Calculated properties

[AMSET (on r²SCAN's bands)] As2CdGe2P2Zn (C2), light: sun, lifetime: 1, gap: HSE06, bands: semilocal: electron mobility (μe) of the cell's absorber = 3318.4 cm² V⁻¹ s⁻¹, μh in the photovoltaic cell = 346.0 cm² V⁻¹ s⁻¹
[AMSET (on r²SCAN's bands)] As2Ba3InLiO5Sc2 (I-4m2), light: sun, lifetime: 1, gap: HSE06, bands: semilocal: electron mobility (μe) of the cell's absorber = 44.9 cm² V⁻¹ s⁻¹, μh in the photovoltaic cell = 18.0 cm² V⁻¹ s⁻¹